As1 Mg1 P1 Si1 (I2$_1$2$_1$2$_1$, no. 24) by r2SCAN + spin-orbit coupling => depth of the split-off band below the valence-band maximum 0.18 eV, valence-band spin-splitting energy 0.00 meV, coefficient α of the SOC-induced valence-band spin splitting 0.15 eV Å, conduction band spin-splitting energy 0.00 meV
Hf9Pd8Sn7 (F-43m) by r²SCAN => formation energy from the elements -0.66 eV atom⁻¹
Sr2SeI2 (P-3m1), on the lattice of Sr2TeI2 by rev-vdW-DF2 => calculated band-gap energy 2.88 eV
K1 S6 Sb1 Te2 (R3, no. 146) by r2SCAN+rVV10 shifted to the HSE06 gap => n$_∞$ 2.94, ion-clamped dielectric constant 8.62, index of refraction at 589 nm 3.70, long-wavelength Δn 0.310, Δn at 589 nm 0.713, energy at which direct absorption first reaches 1 per micrometre 1.69 eV
B1 Co2 Ru1 Zr1 (P4/mmm, no. 123), neutral Co vacancy, 30-site supercell by PBEsol+DMFT => largest long-lived d-shell local moment in the paramagnetic state 0.356 μB, maximum instantaneous local moment of a d shell 1.489 μB
YZnGa (Imm2) by r²SCAN => DOS within ~0.2 eV of E$_F$ 0.568 states/eV per atom
rock-salt ScS (Fm-3m), -2.25% uniaxial strain along [001], other dimensions held by HSE (remark: without LO-TO splitting) => ω$_{max}$(Γ) 377 1/cm
Al3 Ga1 P2 Sb2 (Amm2, no. 38) by r²SCAN => formation energy from the elements -0.40 eV atom⁻¹
Bi1 Cs1 F6 Pd1 (Cm, no. 8) by r²SCAN => closest Pd–F contact distance 1.95 Å, closest Bi–F contact distance 2.07 Å, closest Cs–F contact distance 2.90 Å
Cu8 N1 O11 (Fmm2, no. 42) by r²SCAN => logarithmic derivative of the magnetic moment with respect to volume 0.26, bulk modulus under hydrostatic loading 138 GPa
La1 Ni2 O4 (I4$_1$/a, no. 88) by HSE => calculated band-gap energy 0.00 eV
C3 Hf1 Zr2 (P$\bar{3}$m1, no. 164) by derived from r2SCAN and from the RPA on formation and cohesion (on r2SCAN's orbitals) => RPA correction to the DFT formation energy -0.002 eV atom⁻¹
C2 Si1 Ti1 (P6$_3$mc, no. 186), -4.5% isotropic strain within the (10$\bar{1}$0) plane by rMS-RPBEl => energy difference ΔE with respect to the unstrained lattice 52.05 meV atom⁻¹, mean in-plane stress (negative in compression) -15.87 GPa
Ba2 O6 Rh1 Ta1 (P6$_3$/mmc, no. 194), at 300 kelvin by r²SCAN => κ$_L$,a 5.0 W m⁻¹ K⁻¹, LTC along the b-axis 5.0 W m⁻¹ K⁻¹, κ$_L$,c 4.5 W m⁻¹ K⁻¹
cubic yttria (Ia$\bar{3}$, no. 206), B-for-Y substitution, 8a site (0, 0, 0), most favorable growth conditions for the defect by r2SCAN with HSE06 band edges (remark: further charges may be stable) => formation energy with the Fermi level at midgap 3.19 eV
C$_{12}$H$_{24}$CaCl$_2$N$_6$O$_7$ (C2, no. 5) by r2SCAN+rVV10 => m*$_h$,b 1.4 m0